Task: estimate the DFT (r2SCAN) result for Sr$_3$Mg$_2$In$_4$ (C2/m, No. 12).
Answer: R(450 nm) 53 %, R(550 nm) 55 %, R(633 nm) 57 % and R(650 nm) 57 %

Q: What does DFT (r2SCAN) give for Cs$_2$RaP$_2$O$_6$ (R$\bar{3}$m, No. 166)?
A: The mean atoms-in-molecules (AIM) charge on Cs is 0.88 e, the mean atoms-in-molecules (AIM) charge on Ra is 1.72 e, the mean atoms-in-molecules (AIM) charge on P is 3.02 e and the mean atoms-in-molecules (AIM) charge on O is -1.59 e.

Q: What does DFT (r2SCAN) give for MgPt2RhO6 (Cmmm)?
A: The unscreened plasma energy of the conduction electrons is 2.20 eV, the lowest of the three principal unscreened plasma energies is 0.68 eV, the position of the lowest plasmon resonance is 1.30 eV, the optical transparency window width ΔE above the plasmon is 0.06 eV, the fraction of incident sunlight absorbed by an opaque specimen is 66 % and the visible light transmission (VLT) through a 10 nm film is 52 %.

Q: What does r2SCAN+rVV10 give for NaPb$_2$BiBr$_8$ (P2/m, No. 10)?
A: The E_above_hull is 37 meV/atom, the E$_{coh}$ is 2.88 eV/atom, the ρ$_{calc}$ is 5.17 g/cc and the SOC-corrected formation energy is -0.986 eV/atom.